Computed values

Formula	Symmetry	Case	Functional	Sn isomer shift δ (vs. CaSnO3 or SnO2) [mm/s]	Sn quadrupole splitting [mm/s]	V_zz at the Sn nucleus [×10²¹ V/m²]	Sn quadrupolar asymmetry parameter η_Q
Ag2HgSnSe4	Pmn2_1, #31	119Sn Mössbauer parameters	r2SCAN+rVV10	1.69	-0.17	1.86	0.71